Calculated properties

Compound & Space group & Functional & Remark & Result \\
\hline
Mg3MnO4 & I4/mmm & r2SCAN + SOC & - & magnetic anisotropy constant 0.047 MJ/m³; magnetic anisotropy energy 0.023 meV per magnetic atom \\
lanthanum vanadium trioxide (LaVO3) & Imma, no. 74 & r2SCAN + SOC & - & magnetic anisotropy constant 0.081 MJ/m³; magnetic anisotropy energy 0.031 meV per magnetic atom \\
FePd9Cu2 & P4/mmm & r2SCAN + SOC & - & magnetic anisotropy constant -0.66 MJ/m³; magnetic anisotropy energy -0.71 meV per magnetic atom \\
AsFe2Te3 & Pm, no. 6 & r2SCAN + SOC & - & magnetic anisotropy constant 0.66 MJ/m³; magnetic anisotropy energy 0.50 meV per magnetic atom; spin magnetisation 0.10 T \\
V5Mn6Al & Immm & r2SCAN + SOC & - & magnetic anisotropy constant 0.020 MJ/m³; magnetic anisotropy energy 0.0018 meV per magnetic atom; magnetic hardness parameter 0.52; bound on the energy product 18 kJ/m³; spin magnetisation 0.30 T \\
La2Mg2Ni15 & R-3m, no. 166 & r2SCAN + SOC & - & magnetic anisotropy constant 0.38 MJ/m³; magnetic anisotropy energy 0.040 meV per magnetic atom; magnetic anisotropy field 3.9 T; magnetic hardness parameter 2.85; bound on the energy product 12 kJ/m³; spin magnetisation 0.24 T \\
CdCl6Mn2 & P-31m, no. 162 & r2SCAN + SOC & - & magnetic anisotropy constant -0.18 MJ/m³; magnetic anisotropy energy -0.12 meV per magnetic atom \\
Al2MoPt9 & P4/mmm, no. 123 & r2SCAN + SOC & - & magnetic anisotropy constant 0.41 MJ/m³; magnetic anisotropy energy 0.46 meV per magnetic atom \\
Cs2PtO2 & I4/mmm & r2SCAN + SOC & may be wrong, to judge by measurements & magnetic anisotropy constant -46.6 MJ/m³; magnetic anisotropy energy -39 meV per magnetic atom \\
CoZn11Zr & C2/m, no. 12 & r2SCAN + SOC & - & magnetic anisotropy constant 0.12 MJ/m³; magnetic anisotropy energy 0.14 meV per magnetic atom; spin magnetisation 0.08 T \\
Co2IrPtTi2Zn2 & P-4m2, no. 115 & r2SCAN + SOC & - & magnetic anisotropy constant 0.22 MJ/m³; magnetic anisotropy energy 0.075 meV per magnetic atom \\
Co2PtZr2 & P4/mbm, no. 127 & r2SCAN + SOC & - & magnetic anisotropy constant -1.18 MJ/m³; magnetic anisotropy energy -0.29 meV per magnetic atom; spin magnetisation 0.22 T \\
Br6TcTl & C2/m, no. 12 & r2SCAN + SOC & - & magnetic anisotropy constant 0.22 MJ/m³; magnetic anisotropy energy 0.33 meV per magnetic atom \\
Sc4Co3Pt & Pmmm & r2SCAN + SOC & - & magnetic anisotropy constant 0.14 MJ/m³; magnetic anisotropy energy 0.038 meV per magnetic atom; spin magnetisation 0.10 T \\
BaCr2P2 & I4/mmm & r2SCAN + SOC & - & magnetic anisotropy constant 0.33 MJ/m³; magnetic anisotropy energy 0.10 meV per magnetic atom \\
Ni7V3 & C2/m, no. 12 & r2SCAN + SOC & - & magnetic anisotropy constant 0.055 MJ/m³; magnetic anisotropy energy 0.019 meV per magnetic atom; magnetic anisotropy field 0.44 T; magnetic hardness parameter 0.83; bound on the energy product 20 kJ/m³; spin magnetisation 0.32 T \\